Calculated properties

We ran PBEsol+D3(BJ)+U on ordered Mg0.75Zn0.25S0.5Te0.5 in C2 and found that its computed bandgap is 2.13 eV.